Compound & Space group & Functional & Volume of the unit cell [Å³] & Number of atoms in the cell & Volume per atom [Å³] \\
\hline
Sc$_{5}$Ag$_{4}$Al intermetallic & P4/mmm, tetragonal & PBEsol & 192.9 & 10 & 19.29 \\